NaYMnWO₆ in P2₁, no. 4
functional: r²SCAN+U
net magnetic moment: 0.00 μB/formula unit

D019 Fe₃Ga
functional: r2SCAN
net magnetic moment: 7.38 μB/formula unit

CoNi₄Al₅ in Cmmm, no. 65
functional: SCAN
remark: another spin order may be lower
net magnetic moment: 0.92 μB/formula unit

CoTi2Te4 in C2/m
functional: r2SCAN
net magnetic moment: 3.00 μB/formula unit

Ca₂CuZn in Pmma, no. 51
functional: r²SCAN+rVV10
net magnetic moment: 0.00 μB/formula unit

Ba₃NiO₅ in I4/mcm, no. 140
functional: r2SCAN
net magnetic moment: 4.00 μB/formula unit

WO₃ (tungsten trioxide) in P6₃cm, no. 185
functional: r2SCAN
net magnetic moment: 0.00 μB/formula unit

Cs₄BaI₆ in Immm, no. 71
functional: r²SCAN+rVV10
net magnetic moment: 0.00 μB/formula unit

HfV(BO₃)₂ in R3̄, no. 148
functional: r²SCAN+U
net magnetic moment: 0.00 μB/formula unit

VW₃ in Fm3̄m, no. 225
functional: PBEsol
net magnetic moment: 0.00 μB/formula unit

BiSbTeSe₂ in R3m, no. 160
functional: r²SCAN+rVV10
net magnetic moment: 0.00 μB/formula unit

InAlSb2 in I-42d
functional: r2SCAN
net magnetic moment: 0.00 μB/formula unit